Computed values

* AlCrSbO6 (P-31c): DFT-PBE E_f -1.83 eV per atom